First-principles data

DFT (r2SCAN) predicts that V4MoW3 (space group Fmmm) has a density of states within about 0.4 eV of the Fermi level of 0.912 states/eV per atom, a highest zone-centre vibration of the computed cell of 311.1 cm⁻¹ and an energy of mixing from VMo and VW in the Cmmm structure of 1.036 meV/atom.
r2SCAN+rVV10 gives Ba$_{7}$Sb$_{3}$O$_{2}$ (space group No. 139) a shear modulus of 20.6 GPa, a Young's modulus of 52.8 GPa, a Poisson ratio of 0.28, a density of 5.55 g/cm³, a hydrostatic bulk modulus of 40.3 GPa and a universal anisotropy index of 0.13.
r2SCAN+U predicts that Ti2O2(PO4) (space group C2/m) has an energy above hull of 168 meV/atom and a density of 2.14 g/cm³.
r2SCAN+U gives V$_{4}$LaCa$_{3}$O$_{12}$ (space group No. 6) an elastic constant (C44) of 116 GPa, an elastic constant (C55) of 113 GPa, an elastic constant (C66) of 96.4 GPa, an elastic constant (C15) of -0.5 GPa, an elastic constant (C25) of -0.4 GPa and an elastic constant (C35) of -1.6 GPa.
r2SCAN+rVV10 gives Sr2GeTe4 (space group P21/m) an electrons per atom (filled shells, Ge 4s) of 1.4, a band centre from the valence band top (filled shells, Ge 4s) of -9.62 eV, an electrons per atom (filled shells, Ge 4p) of 2.5, an electrons per atom (filled shells, Te 5s) of 1.8, a band centre from the valence band top (filled shells, Te 5s) of -10.68 eV and an electrons per atom (filled shells, Te 5p) of 4.8.
As measured, ZnCl2 (P21/c) has a density of 2.98 g/cm³ (γ, calculated from lattice parameters). As measured, ZnCl2 (phase not stated) has a cohesive energy of 2.67 eV per atom. r2SCAN+rVV10 predicts that beta-ZnCl$_{2}$ (space group No. 14) has an energy above hull of 0.0 meV/atom, a cohesive energy of 2.86 eV/atom and a density of 3.16 g/cm³.
hybrid DFT (HSE06) gives the point defect Li$_{Sr}$ in SnHf$_{3}$Sr$_{4}$O$_{12}$ (space group No. 2) (crystallographic site 2i, (x, y, z) = (0.01, 0.52, 0.25)) a transition level above valence band (+1/-1) of 0.80 eV and a transition level below conduction band (+1/-1) of 5.13 eV.
r2SCAN+rVV10 gives Cu2AsTe4 (space group P-42m) an interband ε2 (3 eV) of 7.5 and an interband ε2 (5 eV) of 8.6.